Calculated properties

* InPO4 (indium phosphate) (C222_1): N12 (remark: doubtful: it relaxed to a cell whose proportions differ from the given one's by over 8%) formation energy -2.03 eV per atom
* Br9 Cu2 K3 Ni1 (P-3m1): r2SCAN+U+rVV10 magnetisation 0.002 T, spin polarisation at Fermi level 30 %
* hexagonal Mn3Ge (P63/mmc): r²SCAN shear modulus 61 GPa
* Fe1 Hf3 N1 (Cmcm): r²SCAN states at Fermi level with spin-orbit coupling 0.56 per eV per atom, cohesive energy with spin-orbit coupling 6.37 eV/atom